Calculated properties

r2SCAN+rVV10 run on Cs2HfTe3 [Cmcm, no. 63] finished: average net Bader charge per Cs atom = 0.79 e, average net Bader charge per Hf atom = 1.80 e, average net Bader charge per Te atom = -1.12 e
r2SCAN run on CaNiCuSi [R3m, no. 160] finished: average net Bader charge per Ca atom = 1.40 e, average net Bader charge per Ni atom = -0.72 e, average net Bader charge per Cu atom = -0.43 e, average net Bader charge per Si atom = -0.25 e